Calculated properties

| crystal | symmetry | theory | remark | result |
|---|---|---|---|---|
| monoclinic TlNb₂VO₈ | C2/c, #15 | PBE+U | - | volume of the unit cell (48 atoms) 590.4 Å³; volume per atom 12.30 Å³ |
| monoclinic YAlSc₄N₆ | Cm, #8 | DFT (PBE) | - | volume of the unit cell 276.5 Å³; number of atoms in the cell 24 |
| orthorhombic ScInN₂ | Pmmn, #59 | DFT (PBE) | - | volume of the unit cell 98.36 Å³; number of formula units Z 2 |
| Cl | I-43m | rev-vdW-DF2 | doubtful: two programs disagree under rev-vdW-DF2 | volume of the unit cell 745.9 Å³; number of atoms in the cell 16 |
| trigonal SnGeSi₂O₈ | P3, #143 | SevenNet-l3i5 (machine-learned potential) | - | volume of the unit cell (12 atoms) 223.0 Å³ |
| tetragonal Pa₂UAl | P4₂/mmc, #131 | DFT (r2SCAN) | - | volume of the unit cell (Z = 2) 180.6 Å³ |
| triclinic C₁₄H₄Br₆N₄ | P-1, #2 | optPBE-vdW | - | volume of the unit cell 440.0 Å³; number of formula units Z 1 |
| K3NiF6 | C2/m | r2SCAN+U | - | volume of the unit cell 315.2 Å³; number of atoms in the cell 20 |